Calculated properties

Q: What does DFT (r2SCAN) give for the Ba-Sr-Al-Sn compound Ba3Sr2Al5Sn (P-6m2, #187)?
A: The wavelength (dip in reflectance) is 480 nm and the reflectance (dip in reflectance) is 45 %.

Task: estimate the HSE06+D3(BJ) result for MoVS3Se (P3m1).
Answer: largest spin moment on one atom 1.039 μB

Task: estimate the r2SCAN+rVV10 result for the sodium indium bromide NaInBr4 (P2_12_12_1, #19).
Answer: bulk over shear modulus 2.15, longitudinal sound speed 2.38 km/s, transverse sound speed 1.28 km/s, mean sound speed 1.43 km/s, Debye temperature 135 K and minimum lattice thermal conductivity 0.28 W/(m K)

Task: estimate the DFT (r2SCAN) result for the strontium palladium titanium oxide Sr4PdTi3O12 (P-1, #2) (remark: without LO-TO splitting).
Answer: highest zone-center phonon frequency 823 cm⁻¹

Task: estimate the hybrid DFT (HSE06) result for MnS6F2 (C2/m, #12) ((010) in-plane biaxial strain of -1.2%).
Answer: largest spin moment on one atom 4.248 μB

Q: What does r2SCAN+rVV10 shifted to the HSE06 gap give for Y2CBr2 (R-3m, #166)?
A: The refractive index at 589 nm (across c) is 2.57 and the refractive index at 589 nm (along c) is 2.65.

Q: What does r2SCAN with HSE06 band edges give for interstitial O in rhombohedral BiAlO3 (R3c) (in the growth that favours it most) (remark: further charges may be stable)?
A: The formation energy with Fermi level at valence band top (charge 0) is 3.31 eV, the formation energy with Fermi level at valence band top (charge -1) is 6.57 eV and the formation energy with Fermi level at valence band top (charge -2) is 8.90 eV.

Q: What does DFT (r2SCAN) give for the scandium gallium germanide Sc2GaGe (Amm2, #38)?
A: The mean interband ε2 from 800 to 2500 nm is 21.